DFT results

With r²SCAN, we obtain for SnGa12Mg3 (P4/mmm) a volumetric mass density of 5.76 g/cm^3.